{"formula": "monoclinic AsGa3S3Sb2Zn3", "sg": "Cm", "xc": "DFT (PBEsol)", "unit cell volume (Z = 2) [Å³]": 551.6}
{"formula": "W3Mo", "sg": "R-3m", "xc": "MACE-MPA-0 (machine-learned potential)", "unit cell volume (hexagonal axes) [Å³]": 191.1, "number of atoms in the cell": 12, "volume per atom [Å³]": 15.93}
{"formula": "tetragonal LaP2Ru2", "sg": "I4/mmm", "xc": "MACE-MPA-0 (machine-learned potential)", "volume of the conventional unit cell [Å³]": 175.8, "number of atoms in the cell": 10}
{"formula": "hexagonal Al2Hf", "sg": "P6/mmm", "xc": "r2SCAN meta-GGA", "volume of the unit cell [Å³]": 52.35, "number of formula units Z": 1}
{"formula": "tetragonal InMnPd2", "sg": "I4/mmm", "xc": "DFT (PBEsol)", "unit cell volume [Å³]": 124.2, "number of atoms in the cell": 8}
{"formula": "tetragonal Ag2GeHgSe4", "sg": "I-4", "xc": "HISS", "unit cell volume (16 atoms) [Å³]": 423.1}
{"formula": "rhombohedral Bi2KO6Sc", "sg": "R3", "xc": "WC", "unit-cell volume (hexagonal axes) [Å³]": 457.3, "number of atoms in the cell": 30}
{"formula": "monoclinic C5H6O2", "sg": "P21/c", "xc": "PET-OMAD-S+D3(BJ) (machine-learned potential)", "unit cell volume (Z = 8) [Å³]": 879.6}
{"formula": "orthorhombic InS5Sr2Y", "sg": "Cmc21", "xc": "r2SCAN meta-GGA", "volume of the conventional unit cell [Å³]": 880.9, "number of formula units Z": 4}
{"formula": "tetragonal AgFe2Pd", "sg": "P4/mmm", "xc": "r2SCAN meta-GGA", "unit cell volume [Å³]": 113.8, "number of atoms in the cell": 8}
{"formula": "rhombohedral Na3Pu3S8Te", "sg": "R-3m", "xc": "r2SCAN meta-GGA", "volume of the unit cell (hexagonal axes, Z = 3) [Å³]": 1130}
{"formula": "trigonal CdMg5S6", "sg": "P3m1", "xc": "DFT-LDA", "unit cell volume (Z = 1) [Å³]": 265.9, "volume per atom [Å³]": 22.16}
{"formula": "monoclinic Bi4SSe5", "sg": "Pm", "xc": "PET-OMat-S+D3(BJ) (machine-learned potential)", "unit cell volume [Å³]": 279.2, "number of formula units Z": 1}
{"formula": "trigonal SSnTe", "sg": "P3m1", "xc": "r²SCAN+D3(BJ)", "remark": "doubtful", "unit cell volume [Å³]": 247.6, "number of formula units Z": 3}
{"formula": "ZrSiO4", "sg": "P21/c", "xc": "PET-OMAD-S (machine-learned potential)", "volume of the conventional unit cell (12 atoms) [Å³]": 120.2}
{"formula": "Ca3RhSn3", "sg": "C2/m", "xc": "PET-OMat-S (machine-learned potential)", "unit cell volume (28 atoms) [Å³]": 765.2}
{"formula": "orthorhombic AgAl4Co2Ni", "sg": "Pmm2", "xc": "MACE-MPA-0 (machine-learned potential)", "conventional cell volume (Z = 1) [Å³]": 102.8, "volume per atom [Å³]": 12.84}
{"formula": "cubic Co4CuTi", "sg": "F-43m", "xc": "DFT (PBEsol)", "unit cell volume (24 atoms) [Å³]": 275.2, "volume per atom [Å³]": 11.47}
{"formula": "tetragonal NiSc2Zn", "sg": "P4/mmm", "xc": "DFT (PBEsol)", "cell volume [Å³]": 66.39, "number of atoms in the cell": 4}
{"formula": "Al5InN6", "sg": "C2/m", "xc": "DFT (PBEsol)", "volume of the conventional unit cell [Å³]": 217.6, "number of atoms in the cell": 24}
{"formula": "K2BiTaO6", "sg": "R-3m", "xc": "r2SCAN meta-GGA", "conventional cell volume (hexagonal axes) [Å³]": 810.6, "number of formula units Z": 6, "volume per atom [Å³]": 13.51}
{"formula": "tetragonal Ga3InZn", "sg": "I4mm", "xc": "r2SCAN meta-GGA", "unit-cell volume [Å³]": 194.3, "number of atoms in the cell": 10}
{"formula": "PdPtSe2", "sg": "R3m", "xc": "DFT-LDA", "cell volume V (hexagonal axes, 12 atoms) [Å³]": 223.7}
{"formula": "monoclinic CoGe6NiPdPt3", "sg": "Pm", "xc": "HSE06 hybrid DFT", "unit cell volume (Z = 1) [Å³]": 176.4, "volume per atom [Å³]": 14.70}